When GeF3 in Pm-3m, cubic is calculated with G₀W₀@r²SCAN, the band narrowing at EF from r2SCAN to G0W0 is 2 %, the G0W0 occupied bandwidth (r2SCAN starting point) is 4.33 eV and the G0W0 quasiparticle weight at the Fermi level (r2SCAN starting point) is 0.59.